First-principles data

r2SCAN gives LuMnSn in P4/nmm a formation energy of -0.5 eV/atom. r2SCAN gives tetragonal PbCaSr in P4/nmm, tetragonal a density of 4.65 g/cm³, an energy above competing phases of 75 meV/atom and a cohesive energy of 2.92 eV/atom.